Simulation summary

r2SCAN+rVV10 gives orthorhombic Hg2CdSe3 in Imm2, #44 an E_form of -0.39 eV/atom.
PBEsol predicts that rhombohedral VSiC2 in R3m, #160 has an E_form of 0.08 eV/atom.
r2SCAN predicts that orthorhombic CaPdZn in Pnma, #62 has an E_form of -0.64 eV/atom.
r2SCAN gives LaIn3S6 in P21/m an E_form of -1.18 eV/atom.
r2SCAN predicts that tetragonal GdLuHg2 in P4/mmm, #123 has an E_form of -0.54 eV/atom.
r2SCAN+rVV10 gives orthorhombic Mg2ZnTeO6 in Pna21, #33 an E_form of -2.10 eV/atom.
HSE06+D3 gives tetragonal ZnBeS2 in I-42d, #122 an E_form of -1.08 eV/atom.
r2SCAN predicts that La3Rh8Au in R-3m has an E_form of -0.58 eV/atom.
PBEsol predicts that rhombohedral Sc4IrPt2Zn in R-3m, #166 has an E_form of -0.97 eV/atom.
r2SCAN predicts that cubic Y3Ni6In2 in Im-3m, #229 has an E_form of -0.38 eV/atom.
r2SCAN gives tetragonal GeSe3 in P43, #78 an E_form of -0.23 eV/atom.
r2SCAN+SOC predicts that tetragonal LaIr2Al2 in I4/mmm, #139 has an E_form of -0.89 eV/atom.